Calculated properties

| compound | space group | case | functional | remark | result | measured |
|---|---|---|---|---|---|---|
| Cr1 F4 Sr1(101) | I4/mcm, #140 | terminated by F over Cr and, on the other side, terminated by F over Sr | r2SCAN+U | - | surface energy averaged over both terminations 0.67 J/m^2; occupied surface-state energy relative to the VBM 0.25 eV; lowest empty surface level below the bottom of the conduction band 0.24 eV; half the trace of the mean surface stress tensor (tensile positive) 0.0 N/m | - |
| α-BeI2 | Ibam | - | r2SCAN+rVV10 | without LO-TO splitting | highest Γ-point phonon frequency 496 cm⁻¹ | - |
| C10H10N2 | P2_1, #4 | - | r2SCAN+rVV10 | - | hole effective mass at 8° from [10−1] 6.9 m₀; hole effective mass at 18° from [101] 9.3 m₀; effective hole mass parallel to b 16 m₀ | - |
| Cd1 Cs1 Lu1 Se3 | Cmcm, #63 | at the lattice parameters of CsLuCdTe3 | SCAN | - | calculated band gap 2.3 eV | - |
| Ag2CdP2S6 | C2/c | - | r2SCAN+rVV10 shifted to the HSE06 gap | - | refractive index n for 589 nm light polarised normal to (001) 2.41; refractive index along the a axis at 589 nm 2.73; n (E ∥ b, λ = 589 nm) 2.74 | - |
| Ag1 Ge1 Y2 | P2_1/m, #11 | - | r2SCAN meta-GGA | - | magnetization 0.10 T; P(E_F) 33 % | - |
| Ir1 Na1 O4 Y1(011) | Amm2, #38 | - | r2SCAN meta-GGA | - | surface energy γ 1.1 J/m^2 | - |
| trigonal Se | P3121 | - | rev-vdW-DF2 | - | softest optical mode frequency at q = 0 (negative if unstable) 122.0 cm⁻¹; Tr(κ_L)/3 at 300 K 2.795 W/(m·K); lattice thermal conductivity κ_⊥ (normal to c) at 300 K 1.710 W/(m·K); phonon thermal conductivity along the c-axis at 300 K 4.964 W/(m·K); average lattice thermal conductivity of the isotopically pure crystal at 300 K 2.853 W/(m·K) | thermal conductivity = 2 W/(m K) (298 K), thermal conductivity = 1.31 W/(m K) (gray (trigonal), in the basal plane, 298 K), thermal conductivity = 4.52 W/(m K) (gray, along c, 300 K) |
| Pd1 Rh3 Sb2 | Pmc2_1, #26 | - | r2SCAN meta-GGA | - | CIE L* 77; CIELAB a* 0.00; yellowness (b*) 3; chroma C* 3 | - |
| Cu2CdSnSeS3 | Cm | electrons | HSE06+SOC | - | maximum power factor per unit relaxation time (PF/τ) for Seebeck magnitudes ≥ 100 μV/K at 900 K 7.1 ×10¹⁰ W/(m K² s) | - |
| Ga3 Mg5 Na2 | I4/mmm, #139 | - | r2SCAN meta-GGA | - | E_form -0.1 eV per atom | - |
| ordered Hg0.5Zn0.5S | Cm, #8 | - | r2SCAN meta-GGA | - | maximum longitudinal piezoelectric stress coefficient 0.51 C/m²; highest longitudinal piezoelectric charge constant d 7.7 pC/N; max. piezo charge constant d (shear mode) 14.4 pC/N; abs(d_h) 0.5 pC/N; maximum longitudinal g coefficient 58.2 mV m/N; maximum thickness-mode electromechanical coupling coefficient k_t² 1.8 % | - |
| In11 Ni6 Pr5 | Cmmm, #65 | - | r2SCAN meta-GGA | - | shear modulus G 43.3 GPa; elastic modulus (E) 111 GPa; Poisson's ratio (μ) 0.28; mass density 8.14 g cm⁻³; hydrostatic bulk modulus 83.2 GPa; universal anisotropy index A^U 0.04 | - |
| Ag1 Ba2 O8 P2 | C2/m, #12 | - | r2SCAN meta-GGA | - | second-order elastic constant C44 12.9 GPa; second-order elastic constant C55 26.1 GPa; second-order elastic constant C66 23.2 GPa; second-order elastic constant C15 1.0 GPa; second-order elastic constant C25 5.8 GPa; second-order elastic constant C35 -9.4 GPa | - |
| Ge1 Sb1 Sc4 Te2 | P2/m, #10 | - | r2SCAN meta-GGA | - | principal component of the electric field gradient at the germanium site 0.60 ×10²¹ V/m²; electric field gradient asymmetry η at the germanium nucleus 0.31; Ge quadrupolar coupling constant C_Q (absolute value) 2.82 MHz; frequency of the uppermost Ge NQR line 0.467 MHz; principal component of the electric field gradient at the antimony site -0.74 ×10²¹ V/m²; electric field gradient asymmetry η at the antimony nucleus 0.53 | - |
| B1 Ca1 Ir1 | C2/m, #12 | - | r2SCAN meta-GGA | - | E_form -0.3 eV per atom | - |
| Ba1 O6 Sn1 Te1 | P-31c, #163 | - | r2SCAN meta-GGA | - | conduction-band density-of-states effective mass 0.47 m₀; conduction band effective density of states N_c at 300 K 8.1e+18 per cm³; spacing of the two lowest CBs 0.58 eV; hole effective mass 6.3 m₀; valence-band density-of-states effective mass 16 m₀; effective DOS N_v (T = 300 K) 1.7e+21 per cm³ | - |
| In2 Ir2 La1(100) | I4/mmm, #139 | 6.4 Å thick | vdW-DF-cx | doubtful: it includes the strain energy of another functional's geometry | surface energy γ 1.5 J/m^2 | - |
| NaZnHf2F11 | C2/m | - | r2SCAN meta-GGA | - | convex hull distance ΔE_hull 0.0 meV/atom; cohesive energy 5.32 eV per atom; mass density 5.17 g cm⁻³; heat of formation with spin-orbit effects included -3.658 eV per atom | - |
| Ge29 Se27 | Cm, #8 | - | HSE06 hybrid DFT | - | calculated band gap 0.0 eV | - |
| Ba1 Cu1 Si2 Th1 Zn1 | P2_1/m, #11 | - | r2SCAN meta-GGA | the magnetic order is undecided | site magnetic moment (max.) 0.06 μB; magnetization 0.04 T; abs((N_↑ − N_↓)/(N_↑ + N_↓)) at E_F 6 % | - |
| MgCu4Sn-type YMgNi4(311) | - | terminated by Mg over 3 Ni | r2SCAN meta-GGA | - | work function 3.8 eV | - |
| Ag6 Ba2 Zn3 | P-62m, #189 | - | r2SCAN meta-GGA | - | DOS at E_F 0.36 per eV per atom | - |
| Ca2 Sn1 Te3 | Immm, #71 | - | r2SCAN+rVV10 | - | convex hull distance ΔE_hull 27 meV/atom; cohesive energy 3.92 eV per atom; mass density 5.00 g cm⁻³; heat of formation with spin-orbit effects included -1.340 eV per atom | - |
| Tl2PbBr2F2 | I4/mmm | - | r2SCAN+rVV10 | - | conduction-band density-of-states effective mass 3.7 m₀; conduction band effective density of states N_c at 300 K 1.8e+20 per cm³; spacing of the two lowest CBs 0.19 eV; hole effective mass 0.66 m₀; valence-band density-of-states effective mass 1.5 m₀; effective DOS N_v (T = 300 K) 4.7e+19 per cm³ | - |
| C1 Hf1 Sn1 Ti1 | P-3m1, #164 | - | r2SCAN meta-GGA | - | CIE L* 75; CIELAB a* -1; yellowness (b*) 0.00; chroma C* 1 | - |
| B6 Ni2 Y1 | Immm, #71 | - | r2SCAN meta-GGA | - | shear modulus G 124 GPa; elastic modulus (E) 315 GPa; Poisson's ratio (μ) 0.27; mass density 5.58 g cm⁻³; hydrostatic bulk modulus 222 GPa; universal anisotropy index A^U 0.34 | - |
| Al1 Mo2 Ti3 | P4/mmm, #123 | - | MGGAC | - | density of electronic states g(E) within roughly 0.2 eV on either side of the Fermi level 0.937 states/eV per atom | - |
| Ru2Si3 | Pbcn | - | r2SCAN meta-GGA | - | maximum phonon frequency 515 cm⁻¹; highest longitudinal-optic mode frequency at the Brillouin zone centre 515 cm⁻¹; first moment of the normalized phonon density of states 279 cm⁻¹; equivalent Debye temperature for the first phonon frequency moment 535 K; widest phononic band gap 28 cm⁻¹; phonon zero-point energy E_ZP 51.8 meV/atom | Ru2Si3 (phase not stated): Debye temperature = 435 K (1.5 to 5 K) |
| K2 S3 Se1 Si1 Sr1 | P1, #1 | - | DFT (PBEsol) | - | softest optical mode frequency at q = 0 (negative if unstable) 67.28 cm⁻¹; mean high-frequency relative permittivity 4.443; mean long-wavelength refractive index 2.108 | - |
| Ga1 In1 Pd1 Zn1 | Cm, #8 | - | r2SCAN meta-GGA | - | principal component of the electric field gradient at the gallium site -4.27 ×10²¹ V/m²; electric field gradient asymmetry η at the gallium nucleus 0.76; Ga quadrupolar coupling constant C_Q (absolute value) 17.6 MHz; frequency of the uppermost Ga NQR line 9.63 MHz | - |
| La1 O12 Sc2 Y5 | P1, #1 | at 6 GPa | DFT (PBEsol) | - | photon energy at which the absorption coefficient reaches 10 μm⁻¹ 4.910 eV; 589 nm reflectivity 13.53 %; n(589 nm) 2.164; k at 589 nm 0.000; n(193 nm) 2.595; k at 193 nm 1.133 | - |